DFT results

compound; space group; system; functional; remark; result; measured
orthorhombic TiIr; Cmcm, No. 63; -; HISS; -; "density of states within about 0.2 eV of the Fermi energy 0.242 states/eV per atom; energy relative to the Cmmm phase 15.64 meV/atom"; -
tetragonal Sr2Zn5Ga3; P-4m2, No. 115; -; r²SCAN; -; electronic DOS at the Fermi energy 0.43 per eV per atom; -
orthorhombic Ga2Sn2S5; Pna21, No. 33; structure from r2SCAN relaxation; r²SCANh; -; calculated energy gap 2.44 eV; Ga2Sn2S5 (orthorhombic): band gap 2.02 eV
tetragonal Pd6CuIn; P4/mmm, No. 123; -; r²SCAN; -; mean atomic volume 15.1 Å^3/atom; -
tetragonal CuZn6GaS8; P-42m, No. 111; temperature: 300, mass of: S, mass: 9.0; Boltzmann equation in PET-MAD, on a structure that the potential relaxed and DFT didn't, with S's mass set to 9; -; "direction-averaged lattice thermal conductivity κ_lat at 300 K from the phonon BTE with a machine learning potential and one element's atomic mass altered 16.85 W/(m·K); lattice thermal conductivity along the most conductive direction at 300 K from the Boltzmann transport equation (machine-learned potential, atomic mass of one element changed) 18.25 W/(m·K); lattice thermal conductivity along the least conductive direction at 300 K (BTE, machine-learned potential, atomic mass of one element changed) 16.15 W/(m·K); ratio of κph along the most conductive direction to that along the least conductive at 300 K with one element assigned a different mass (Boltzmann transport, ML force field) 1.13; directionally averaged lattice thermal conductivity of the isotopically pure crystal at 300 K from the Boltzmann transport equation using a machine-learned interatomic potential, with a modified mass for one element 17.52 W/(m·K); average phonon linewidth-to-frequency ratio at 300 K from the Boltzmann transport equation using a machine-learned potential with the mass of one element altered 1.22 %"; -
CsH2AsO4; Fdd2; -; r²SCAN; -; "shear modulus 9.3 GPa; Young's modulus 24.6 GPa; Poisson's ratio 0.33; crystal density 3.55 g/cm³; bulk modulus 23.4 GPa; universal anisotropic index 4.8"; CsH2AsO4 (I-42d): density 3.53 g/cm³ (single crystal)
monoclinic La3CoNi; C2/m, No. 12; -; r²SCAN; -; "average Bader volume of La 28.1 Å3; average Bader volume of Co 22.7 Å3; average Bader volume of Ni 21.1 Å3"; -
monoclinic Sc3NiRh; P21/m, No. 11; -; r²SCAN; -; "shear modulus 17.4 GPa; Young's modulus 49.2 GPa; Poisson's ratio 0.41; crystal density 5.31 g/cm³; bulk modulus 88.5 GPa; universal anisotropic index 6.1"; -
monoclinic Ba2Zn2SnAs4; C2/m, No. 12; -; r²SCAN+rVV10; -; "Sn 5p orbital occupancy per atom 2.1; As 4s orbital occupancy per atom 1.8; centre of gravity of the occupied As 4s states with respect to the Fermi energy -10.46 eV; As 4p orbital occupancy per atom 4.3; centre of gravity of the occupied As 4p states with respect to the Fermi energy -2.42 eV"; -
Cd4Te3Se; P-43m; -; r²SCAN+rVV10; -; bulk modulus K 45 GPa; -
hexagonal Zr5Pb3P; P63/mcm, No. 193; -; r²SCAN; -; "bare Drude plasma energy 2.54 eV; lowest unscreened intraband plasma energy over electric-field directions 2.20 eV; energy of the lowest-lying plasmon 16.54 eV; solar absorptance of an opaque sample 48 %; visible light transmittance of a 10 nm film 23 %; bandwidth of hyperbolic dispersion 0.00 eV"; -
Pm-3n Nb3Au(110) on F-43m ScNiBi(110); -; -; r²SCAN+rVV10; -; "shortest film–substrate distance 2.50 Å; interface dipole potential 0.170 eV"; -
Rh10BP4; R-3m; -; r²SCAN; -; "interband imaginary permittivity ε″ at 3 eV 8.6; interband imaginary permittivity ε″ at 5 eV 11"; -
orthorhombic HoScS3; Pnma, No. 62; at 600 kelvin; r²SCAN; -; "frequency below which phonons contribute 50% of κL 51 cm-1; frequency below which phonons contribute 90% of κL 256 cm-1"; -
orthorhombic CuCdVO4; Cmcm, No. 63; -; r²SCAN; -; "crystal density 5.53 g/cm³; formation energy ΔEcp relative to the most competing phases 27 meV/atom; cohesive energy Ec 4.79 eV atom⁻¹"; -
Ho2Al; Pnma; -; r²SCAN; -; product of resistivity and electron mean free path along the least favourable axis 30.9 ×10⁻¹⁶ Ω m²; -
CsHSeO4; P21/c; -; r²SCAN; -; "centroid of the Cs-projected phonon DOS 57 cm-1; centroid of the H-projected phonon DOS 1594 cm-1; centroid of the Se-projected phonon DOS 315 cm-1; centroid of the O-projected phonon DOS 422 cm-1"; -
anti-Th3P4-type Nd4Sb3; -; -; r²SCAN+rVV10; -; "EFG Vzz (Sb) 8.03 ×10²¹ V/m²; asymmetry parameter η of the Sb EFG tensor 0.00; magnitude of the Sb quadrupole coupling constant 105 MHz; highest nuclear quadrupole resonance frequency of antimony 31.6 MHz"; -
NdRhGe2; Cmcm; -; r²SCAN; metallic, and in good metals electrons carry most of the heat; "Pugh ratio (K/G) 2.89; speed of longitudinal sound waves 4.49 km/s; sound velocity vT (shear mode) 2.18 km/s; mean sound speed 2.45 km/s; Debye temperature (ΘD) 269 K; minimum lattice contribution to the thermal conductivity 0.67 W/(m·K)"; -
trigonal K3HoV2O8; P-3m1, No. 164; -; r²SCAN shifted to the HSE06 gap; -; "long-wavelength index of refraction 1.82; clamped-ion dielectric permittivity ε(∞) 3.33; RI at 589 nm 1.86; birefringence in the long-wavelength limit 0.072; birefringence value (Δn) at λ = 589 nm 0.076; Vd 29"; -
tetragonal Ta5Rh4Pd; P4/mmm, No. 123; -; r²SCAN; metallic, and in good metals electrons carry most of the heat; "Pugh ratio (K/G) 2.87; speed of longitudinal sound waves 4.91 km/s; sound velocity vT (shear mode) 2.40 km/s; mean sound speed 2.69 km/s; Debye temperature (ΘD) 320 K; minimum lattice contribution to the thermal conductivity 0.86 W/(m·K)"; -
tetragonal Sc2NbCu; P4/mmm, No. 123; -; r²SCAN; -; "average Bader volume of Sc 12.1 Å3; average Bader volume of Nb 28.6 Å3; average Bader volume of Cu 21.9 Å3"; -
tetragonal Ag2AuZn5; I4/mmm, No. 139; -; r²SCAN; -; "R(450 nm) 67 %; R(550 nm) 70 %; R(633 nm) 73 %; R(650 nm) 73 %"; -
monoclinic BaAg2GeSeS3; Cm, No. 8; -; r²SCAN; doubtful: the cell and its end members may not have kept one structure; E_mix (ref. BaAg2GeS4 and BaAg2GeSe4, both I-42m) 4.336 meV/atom; -